Computed values

Calculations on NbBiLiKO6 (#146) with PBE yield a unit cell volume (hexagonal axes) of 406.0 Å³ and a number of formula units Z of 3. With MACE-MPA-0 (machine-learned potential), we obtain for GaAlAsBi (I212121) a unit cell volume of 448.9 Å³ and a number of formula units Z of 4. Calculations on Au2Hf8SiGeC4 (#44) with PET-OMat-S (machine-learned potential) yield a conventional cell volume of 517.3 Å³ and a number of atoms in the cell of 32. With MACE-MPA-0+D3(BJ) (machine-learned potential), we obtain for ZrHf5N6O3 (#8) a cell volume V of 353.9 Å³ and a number of atoms in the cell of 30. With r2SCAN+rVV10, we obtain for MnNiCuTe3 (#11) a cell volume V of 276.5 Å³ and a number of atoms in the cell of 12. With SG4, we obtain for AuZr4 (#139) a volume of the conventional unit cell (10 atoms) of 211.2 Å³. Calculations on Mo4HfTa (#164) with PET-OMat-S (machine-learned potential) yield a cell volume V of 101.5 Å³, a number of atoms in the cell of 6 and a volume per atom of 16.91 Å³. With r2SCAN+D3(BJ)-ATM, we obtain for C5H5BO4 (P21/c) a unit cell volume of 574.8 Å³ and a number of atoms in the cell of 60. Calculations on MgNd2TiO6 (P21/c) with rigid-ion Morse (force field) yield a unit cell volume (Z = 2) of 246.2 Å³ and a volume per atom of 12.31 Å³. Calculations on Pr7Ni8AlBi8 (F-43m) with r2SCAN yield a unit-cell volume of 2296 Å³, a number of formula units Z of 4 and a volume per atom of 23.92 Å³. Calculations on cubic strontium stannate (#221) with PET-MAD-S 1.6+D3(BJ) (machine-learned potential) yield a conventional cell volume of 66.42 Å³ and a number of formula units Z of 1. With r2SCAN+rVV10, we obtain for Rb2Mg2InBr7 (I4/mmm) a unit cell volume (24 atoms) of 752.6 Å³. Calculations on Mo2CrTiN4 (P-3m1) with optB88-vdW yield a cell volume (8 atoms) of 76.69 Å³ and a volume per atom of 9.586 Å³. With HSE06, we obtain for vanadium monoxide (VO) (#189) a unit-cell volume (6 atoms) of 63.36 Å³. Calculations on rubidium tetrathioarsenate (Rb3AsS4) (#217) with MACE-MPA-0+D3(BJ) (machine-learned potential) yield a cell volume (Z = 2) of 499.9 Å³. With r2SCAN+rVV10, we obtain for MgSiTeO5 (#19) a volume of the unit cell of 388.8 Å³ and a number of atoms in the cell of 32. Calculations on ScGdGe (#139) with PET-OMat-S (machine-learned potential) yield a volume of the conventional unit cell (12 atoms) of 285.6 Å³. With PET-OMat-S (machine-learned potential), we obtain for Pt4AlGa3 (Im-3m) a cell volume of 243.2 Å³ and a number of formula units Z of 2. With PBEsol, we obtain for ZnPd2Si2 (C2/m) a cell volume (Z = 2) of 157.5 Å³. With PBE, we obtain for Mg5CdO6 (C2/m) a cell volume V of 247.7 Å³ and a number of formula units Z of 2. With PBE, we obtain for cubic barium zirconate a unit cell volume of 75.55 Å³ and a number of atoms in the cell of 5. Calculations on C15 TiFe2 (Fd-3m) with r2SCAN yield a unit cell volume of 318.2 Å³ and a number of formula units Z of 8. With HSE06, we obtain for orthorhombic magnesium silicon nitride (#33) a volume of the conventional unit cell (Z = 4) of 169.1 Å³ and a volume per atom of 10.57 Å³. Calculations on Zn2Pd8Fe (#71) with r2SCAN yield a unit cell volume of 325.8 Å³, a number of atoms in the cell of 22 and a volume per atom of 14.81 Å³.